First-principles data

When monoclinic ordered Sr0.5Ca2.5P2 (C2/m, No. 12) is calculated with r²SCAN+rVV10, the electron effective mass me* at 12° from a is 0.59 m₀, the effective electron mass in the b direction is 0.72 m₀ and the electron mass 12° off the ab-plane normal is 1.1 m₀. We ran r²SCAN+U on BiFeSc2O6 (R3) and found that its electron effective mass in the ab plane is 33 m₀ and its electron effective mass along the c axis is 24 m₀. We ran DFT-r2SCAN on Ca3SiN3F (C2/c) and found that its electron effective mass at 4° from the normal to the bc plane is 0.44 m₀, its me* at 4° from c is 0.58 m₀ and its effective electron mass in the b direction is 0.60 m₀. We ran r²SCAN+rVV10 on Y2CClF (P3m1) and found that its electron effective mass in the ab plane is 0.53 m₀ and its electron effective mass along the c axis is 1.7 m₀. We ran DFT-r2SCAN on rhombohedral NaLi6BiO6 (R-3m, No. 166) and found that its electron effective mass in the ab plane is 0.50 m₀ and its electron effective mass along the c axis is 0.59 m₀. When RaSrI4 (R-3m) is calculated with r²SCAN+rVV10, the electron effective mass in the ab plane is 0.54 m₀ and the electron effective mass along the c axis is 0.52 m₀. We ran r²SCAN+U on tetragonal Mg30SnVO32 (P4/mmm, No. 123) and found that its electron effective mass in the ab plane is 0.63 m₀ and its electron effective mass along the c axis is 0.61 m₀. We ran DFT-r2SCAN on InO(OH) (Pmn21) and found that its electron effective mass along the c axis is 0.26 m₀, its electron effective mass me* along the a direction is 0.26 m₀ and its effective electron mass in the b direction is 0.28 m₀. When Na2CaBiH (P4/mmm) is calculated with DFT-r2SCAN, the electron effective mass in the ab plane is 0.48 m₀ and the electron effective mass along the c axis is 0.43 m₀. We ran r²SCAN+rVV10 on triclinic C33H24N4 (P1, No. 1) and found that its electron effective mass me* at 7° from a is 2.6 m₀, its effective mass mn* for electrons 30° away from [1−11] is 3.3 m₀ and its effective mass mn* for electrons 30° away from [1−1−1] is 5.3 m₀. When orthorhombic cesium selenide (Cs2Se) (Pnma, No. 62) is calculated with r²SCAN+rVV10, the electron effective mass along the c axis is 0.30 m₀, the effective electron mass in the b direction is 0.30 m₀ and the electron effective mass me* along the a direction is 0.33 m₀. We ran DFT-r2SCAN on orthorhombic PbSnO4 (Cmmm, No. 65) and found that its electron effective mass along the c axis is 0.13 m₀, its effective electron mass in the b direction is 0.14 m₀ and its electron effective mass me* along the a direction is 0.15 m₀. We ran r²SCAN+rVV10 on monoclinic C5H5O2N3 (P21/m, No. 11) and found that its electron effective mass at 6° from the normal to the bc plane is 2.1 m₀, its effective electron mass in the b direction is 2.3 m₀ and its me* at 6° from c is 4.3 m₀. We ran r²SCAN+rVV10 on monoclinic Sr2Si2Se5 (P21/c, No. 14) and found that its electron effective mass at 23° from the normal to the bc plane is 0.93 m₀, its effective electron mass in the b direction is 0.96 m₀ and its effective mass mn* for electrons 3° away from [10−1] is 2.5 m₀. We ran DFT-r2SCAN on trigonal SrPdUO6 (P-31c, No. 163) and found that its electron effective mass in the ab plane is 6.1 m₀ and its electron effective mass along the c axis is 16 m₀. When orthorhombic Rb2As2P (Fmmm, No. 69) is calculated with r²SCAN+rVV10, the electron effective mass along the c axis is 0.32 m₀, the effective electron mass in the b direction is 1.1 m₀ and the electron effective mass me* along the a direction is 1.8 m₀. When monoclinic Ca3Pm2UN6 (C2/m, No. 12) is calculated with DFT-r2SCAN, the electron mass 7° off the ab-plane normal is 2.6 m₀, the effective electron mass in the b direction is 3.1 m₀ and the electron effective mass me* at 7° from a is 4.6 m₀. When C20H28CoNa2O26 (P-1) is calculated with r²SCAN+U+rVV10, the electron effective mass me* along the a direction is 2.3 m₀ and the me* (⊥ ab) is 36 m₀. We ran DFT-r2SCAN on trigonal CdPdTeO6 (P-31c, No. 163) and found that its electron effective mass in the ab plane is 1.5 m₀ and its electron effective mass along the c axis is 2.4 m₀. We ran DFT-r2SCAN on orthorhombic Ga4SnS7 (Pmn21, No. 31) and found that its electron effective mass along the c axis is 0.89 m₀, its effective electron mass in the b direction is 0.94 m₀ and its electron effective mass me* along the a direction is 1.6 m₀. We ran DFT-r2SCAN on monoclinic Ac2HgOsO8 (C2/m, No. 12) and found that its effective electron mass in the b direction is 1.2 m₀, its effective mass mn* for electrons 2° away from [101] is 1.5 m₀ and its effective mass mn* for electrons 13° away from [10−1] is 1.9 m₀. When monoclinic Na3B3O4(OH)4 (Cc, No. 9) is calculated with DFT-r2SCAN, the electron effective mass along the c axis is 0.49 m₀, the effective electron mass in the b direction is 0.59 m₀ and the electron effective mass perpendicular to the bc plane is 0.60 m₀. When tetragonal Ba3Tm2O5Cl2 (I4/mmm, No. 139) is calculated with DFT-r2SCAN, the electron effective mass in the ab plane is 0.50 m₀ and the electron effective mass along the c axis is 0.82 m₀. When Sr6TeSe2S3 (C2/m) is calculated with r²SCAN+rVV10, the effective electron mass in the b direction is 0.39 m₀, the electron mass 5° off the ab-plane normal is 0.40 m₀ and the electron effective mass me* at 5° from a is 0.42 m₀.